Simulation summary

Calculations on Fe$_{14}$IrGe [Cmmm, no. 65] with r²SCAN+SOC yield a spin magnetization μ₀M of 2.30 T. Calculations on Nb2IrGa3 [P63/mmc] with r2SCAN meta-GGA yield a mean net atomic charge of Nb from Bader analysis of 0.85 e, a mean net atomic charge of Ir from Bader analysis of -1.67 e and a mean net atomic charge of Ga from Bader analysis of -0.01 e. In experiments on AgAlS2 (chalcopyrite, I-42d), the band gap is 3.13 eV. Calculations on AgAlS2 [R-3m] with GLLB-SC yield a calculated E$_g$^dir of 3.314 eV. With DFT (PBEsol), we obtain for ZrNbVN3 [Imm2] a maximum first-shell N–neighbour separation r$_{max}$ of 2.251 Å. With r2SCAN meta-GGA, we obtain for SnGe$_3$O$_8$ [Immm, no. 71] a Pugh's ratio B/G of 1.87, a compressional wave velocity of 7.91 km s⁻¹, a speed of sound (transverse waves) of 4.42 km s⁻¹, an average elastic wave velocity v$_m$ of 4.92 km s⁻¹, a θ$_D$ of 680 K and a glass limit of κ$_{lat}$ of 2.0 W m⁻¹ K⁻¹. With r²SCAN+rVV10 with HSE06 band edges, we obtain for orthorhombic La$_4$O$_4$Se$_3$(010)/tetragonal BaAl$_2$Te$_4$(100) a ΔE$_v$ (La$_4$O$_4$Se$_3$ relative to BaAl$_2$Te$_4$) of 0.356 eV and a ΔE$_c$ (La$_4$O$_4$Se$_3$ relative to BaAl$_2$Te$_4$) of 0.573 eV. Calculations on Li3Er2BiS6 [C2/m] with HSE06 hybrid DFT (remark: 4f levels left out) yield a calculated band gap of 3.28 eV. In the lab, Sr3P2 (phase not stated) shows a density of 2.68 g/cm³. Calculations on strontium phosphide (Sr$_3$P$_2$) [R-3, no. 148] with HSE06 hybrid DFT yield a calculated smallest valence-to-conduction band separation at the same k-point of 1.84 eV, a calculated band gap including spin-orbit coupling of 1.67 eV, a mass density of 3.01 g/cm^3 and a decomposition energy ΔE$_d$ (compound minus competing phases) of 17 meV atom⁻¹. Calculations on CuGeON [Pmc2$_1$, no. 26] with r²SCAN shifted to the HSE06 gap yield a long-wavelength refractive index of 2.16, an ε$_∞$ of 4.68, an index of refraction n for 589 nm light of 2.27, a Δn (long-wavelength limit) of 0.214, a birefringence at 589 nm of 0.302 and an E$_{onset}$ (direct absorption, α = 1/μm) of 3.16 eV. With r2SCAN meta-GGA, we obtain for Ca$_2$SnGe$_2$(201) surface [P4/mbm, no. 127] (top layer Ge, then Ca) a surface energy of 0.65 J/m². Calculations on C16H24CaN6O10S4 [P-1] with r²SCAN+rVV10 yield a hole eff. mass (5° from bc-plane normal) of 15 m_e. With r²SCAN+rVV10, we obtain for a hexagonal Hf(10-10)/orthorhombic Si$_2$N$_2$O(110) junction (remark: this method failed a lab check: work of separation) a separation work of 3.17 J/m². With r²SCAN+rVV10, we obtain for Y$_6$Bi$_2$AsTe$_3$ [C2/m, no. 12] an interband ε$_2$ at 0.5 eV of 38, an interband ε$_2$ at 0.75 eV of 25, an interband ε$_2$ at 1 eV of 8.7, an interband ε$_2$ at 1.25 eV of 3.9, an interband ε$_2$ at 1.5 eV of 3.2 and an interband ε$_2$ at 2 eV of 5.4. Calculations on Y$_2$CuAuGe$_2$ [P3m1, no. 156] with r2SCAN meta-GGA yield an orbital-resolved DOS at E$_F$ for Y 4d (eV⁻¹ per Y atom) of 0.27, an orbital-resolved DOS at E$_F$ for Cu 3d (eV⁻¹ per Cu atom) of 0.049, an orbital-resolved DOS at E$_F$ for Au 5d (eV⁻¹ per Au atom) of 0.034, an orbital-resolved DOS at E$_F$ for Ge 4s (eV⁻¹ per Ge atom) of 0.004 and an orbital-resolved DOS at E$_F$ for Ge 4p (eV⁻¹ per Ge atom) of 0.068. Calculations on Ag$_2$CdSnSe$_4$ [Pm, no. 6] with r²SCAN+rVV10 yield a mean net atomic charge of Ag from Bader analysis of 0.33 e, a mean net atomic charge of Cd from Bader analysis of 0.79 e, a mean net atomic charge of Sn from Bader analysis of 1.24 e and a mean net atomic charge of Se from Bader analysis of -0.67 e. With r2SCAN meta-GGA, we obtain for the 121Sb Mössbauer resonance in BiPdSbO$_6$ [P-31c, no. 163] a Sb isomer shift δ (vs. InSb) of 7.17 mm/s, a Sb Mössbauer quadrupole coupling constant e²qQ of -2.31 mm/s, a principal component of the electric field gradient at the antimony site of 5.26 ×10²¹ V/m² and an electric field gradient asymmetry η at the antimony nucleus of 0.00.